At the r2SCAN+rVV10 level, rubidium molybdenum arsenide (Rb2Mo3As3) (space group No. 187) shows a cell volume (Z = 2) of 415.2 Å³ and a volume per atom of 25.95 Å³.